At the PBE level, C11b WSi2 shows a volume of the conventional unit cell (Z = 2) of 82.26 Å³.
According to PBEsol, trigonal Pt2CuAl2 [P3m1] has a unit-cell volume of 77.54 Å³ and a number of formula units Z of 1.
At the PET-MAD-S 1.6 (machine-learned potential) level, Mg2Sc3Hf [P4/mmm] shows a cell volume of 141.7 Å³ and a number of formula units Z of 1.
At the LDA level, PbCdSeTe [R3m] shows a conventional cell volume (hexagonal axes, 12 atoms) of 321.2 Å³.
At the PET-OMat-S (machine-learned potential) level, tetragonal Zr2Hf3N5 [I4/mmm] shows a unit-cell volume of 236.9 Å³, a number of formula units Z of 2 and a volume per atom of 11.84 Å³.
At the r2SCAN level, Zr2Ti2Fe2As3 [Imm2] shows a unit cell volume (36 atoms) of 574.5 Å³.
According to PET-MAD-S 1.6 (machine-learned potential), hexagonal BaIn2P2 [P63/mmc] has a volume of the unit cell (Z = 2) of 280.9 Å³.
At the MACE-MPA-0+D3(BJ) (machine-learned potential) level, C2HgN2 [I-42d] (remark: doubtful: it relaxed to a cell whose proportions differ from the given one's by over 8%) shows a cell volume of 859.3 Å³ and a number of formula units Z of 8.
According to PBE, orthorhombic MnFePdNi [Pmmm] has a cell volume V (Z = 1) of 52.63 Å³ and a volume per atom of 13.16 Å³.
According to SevenNet-l3i5 (machine-learned potential), rhombohedral AuCuF6 [R-3] has a unit cell volume (hexagonal axes) of 330.1 Å³ and a number of formula units Z of 3.
At the r2SCAN level, Ta3SnC2 [P63/mmc] shows a unit cell volume (Z = 2) of 168.2 Å³ and a volume per atom of 14.02 Å³.
According to PET-OMat-S (machine-learned potential), cubic Ti3Si [Pm-3n] has a unit-cell volume of 124.3 Å³ and a number of atoms in the cell of 8.